First-principles data

1. LiAgSiF₆ (101̄1) in No. 163: r2SCAN+rVV10 surface energy 0.5 J/m²
2. HfZrB4 in P6/mmm, 2 + 2 superlattice: PBEsol bulk modulus 256 GPa